{"compound": "hafnium zirconium tin oxide Hf2ZrSnO8", "space_group": "#71", "method": "MACE-MPA-0 (machine-learned potential)", "cell volume (Z = 2) [Å³]": 309.4}
{"compound": "barium iridium sulfide BaIrS2", "space_group": "#63", "method": "vdW-DF-cx", "cell volume (16 atoms) [Å³]": 385.2, "volume per atom [Å³]": 24.08}
{"compound": "tantalum vanadium oxide TaV2O6", "space_group": "#136", "method": "DFT (r2SCAN)", "cell volume [Å³]": 189.5, "number of formula units Z": 2, "volume per atom [Å³]": 10.53}
{"compound": "Cs4Sn3S3", "space_group": "Fmm2", "method": "DFT (PBEsol)", "cell volume (40 atoms) [Å³]": 1571}
{"compound": "lithium magnesium fluoride Li2MgF4", "space_group": "#65", "method": "PET-MAD-S 1.6+D3(BJ) (machine-learned potential)", "cell volume [Å³]": 137.6, "number of formula units Z": 2, "volume per atom [Å³]": 9.831}
{"compound": "Bi2 Co1 F4 O2", "space_group": "#64", "method": "r2SCAN+rVV10", "cell volume [Å³]": 474.1, "number of atoms in the cell": 36}
{"compound": "C1 Si6 Sn1", "space_group": "#6", "method": "DFT (PBEsol)", "cell volume [Å³]": 150.3, "number of atoms in the cell": 8}
{"compound": "As2 Ga5 Sb1 Se3", "space_group": "#25", "method": "HISS", "cell volume [Å³]": 273.3, "number of formula units Z": 1}
{"compound": "iron cobalt boride Fe2Co2B", "space_group": "#12", "method": "DFT (r2SCAN)", "cell volume (Z = 16) [Å³]": 796.8}
{"compound": "CaRh2Sn2", "space_group": "P4/nmm", "method": "DFT (r2SCAN)", "cell volume [Å³]": 213.0, "number of formula units Z": 2, "volume per atom [Å³]": 21.30}
{"compound": "Ni2Cu intermetallic", "space_group": "#139", "method": "PET-OMat-S (machine-learned potential)", "cell volume [Å³]": 66.36, "number of atoms in the cell": 6}
{"compound": "zinc iridium tungsten nitride Zn18IrW17N36", "space_group": "#1", "method": "DFT (r2SCAN)", "cell volume [Å³]": 712.1, "number of formula units Z": 1, "volume per atom [Å³]": 9.890}
{"compound": "Ge2Sn4Se5Te", "space_group": "P3m1", "method": "OFR2", "cell volume [Å³]": 309.8, "number of atoms in the cell": 12}
{"compound": "lead hafnium tin oxide Pb3HfSn2O9", "space_group": "#65", "method": "DFT (PBEsol)", "cell volume [Å³]": 410.1, "number of atoms in the cell": 30}
{"compound": "NbFe4Cu intermetallic", "space_group": "#216", "method": "DFT (r2SCAN)", "cell volume (Z = 4) [Å³]": 304.3}
{"compound": "Al2 Cu2 S1 Se3", "space_group": "#5", "method": "hybrid DFT (HSE06)", "cell volume [Å³]": 337.1, "number of formula units Z": 2}
{"compound": "gold thallium telluride AuTlTe2", "space_group": "#119", "method": "DFT (PBEsol)", "cell volume (Z = 2) [Å³]": 228.6}
{"compound": "Ge1 In3 Sn2 Te6", "space_group": "#12", "method": "r2SCAN+rVV10", "cell volume (24 atoms) [Å³]": 713.3}
{"compound": "Ge1 Hf2 Si1", "space_group": "#31", "method": "PET-OMat-S (machine-learned potential)", "cell volume [Å³]": 142.5, "number of atoms in the cell": 8}
{"compound": "Th2PbC", "space_group": "R-3m", "method": "DFT (r2SCAN)", "cell volume (hexagonal axes, Z = 3) [Å³]": 306.8, "volume per atom [Å³]": 25.57}
{"compound": "Hg1 S2 Se1 Zn2", "space_group": "#160", "method": "MACE-MPA-0 (machine-learned potential)", "cell volume (hexagonal axes) [Å³]": 421.1, "number of formula units Z": 3}
{"compound": "HfZrN2", "space_group": "Fdd2", "method": "DFT (PBE)", "cell volume [Å³]": 768.9, "number of atoms in the cell": 64}
{"compound": "platinum hafnium germanide Pt2HfGe2", "space_group": "#139", "method": "DFT (PBEsol)", "cell volume [Å³]": 169.6, "number of atoms in the cell": 10, "volume per atom [Å³]": 16.96}
{"compound": "Fe3InSn2 intermetallic", "space_group": "#191", "method": "DFT (r2SCAN)", "cell volume (6 atoms) [Å³]": 108.7}
{"compound": "MnCoNi10 intermetallic", "space_group": "#12", "method": "MEAM (force field)", "cell volume (24 atoms) [Å³]": 265.6}
{"compound": "PdPb3 intermetallic", "space_group": "#64", "method": "DFT (r2SCAN)", "cell volume [Å³]": 838.4, "number of formula units Z": 8}
{"compound": "MnPtCu2 intermetallic", "space_group": "#119", "method": "DFT (r2SCAN)", "cell volume [Å³]": 105.4, "number of formula units Z": 2}
{"compound": "Ag1 P1 Se1 Te1", "space_group": "#160", "method": "SCAN+rVV10", "cell volume (hexagonal axes, Z = 3) [Å³]": 321.1}
{"compound": "In2 Se1 Te1", "space_group": "#187", "method": "rev-vdW-DF2", "cell volume [Å³]": 530.5, "number of formula units Z": 4}
{"compound": "NbFeB3", "space_group": "Cmcm", "method": "DFT (r2SCAN)", "cell volume [Å³]": 176.4, "number of atoms in the cell": 20, "volume per atom [Å³]": 8.820}
{"compound": "Co2Si", "space_group": "Fm-3m", "method": "DFT (PBEsol)", "cell volume (Z = 4) [Å³]": 141.5}
{"compound": "B2 C1 Hf1 Ni2", "space_group": "#139", "method": "DFT (r2SCAN)", "cell volume (Z = 2) [Å³]": 119.3, "volume per atom [Å³]": 9.940}